* rock-salt potassium fluoride: PET-MAD (a learned potential that was trained on r2SCAN), at its own relaxed structure and not DFT's conventional cell volume 150.4 Å³, number of atoms in the cell 8
* H₆MgSr₂ (P3̄m1, no. 164): PBEsol conventional cell volume (Z = 1) 105.2 Å³
* LuAP (Imma, no. 74): r2SCAN conventional cell volume 198.7 Å³, number of atoms in the cell 20
* In5Cl2Br3 (C2/m): PBEsol conventional cell volume (20 atoms) 654.5 Å³
* c-boron nitride: TM conventional cell volume 47.00 Å³, number of formula units Z 4
* Cu₂SiSr (Pmmn, no. 59): r2SCAN conventional cell volume 155.6 Å³, number of formula units Z 2
* Ru₃V (Imm2, no. 44): r2SCAN conventional cell volume 107.7 Å³, number of formula units Z 2
* lanthanum yttrium oxide (R3̄, no. 148): optPBE-vdW conventional cell volume (hexagonal axes, Z = 6) 489.9 Å³
* YB6 (Pm-3m): r2SCAN conventional cell volume (7 atoms) 68.39 Å³
* Ti2MoB4 (Pmmn): r2SCAN conventional cell volume 134.1 Å³, number of formula units Z 2
* C₄SiTa₃ (P4̄3m, no. 215): PET-OMat-S (machine-learned potential) conventional cell volume 106.5 Å³, number of formula units Z 1
* C₃Hf₂Nb (C2/m, no. 12): r2SCAN+SOC conventional cell volume (Z = 2) 144.2 Å³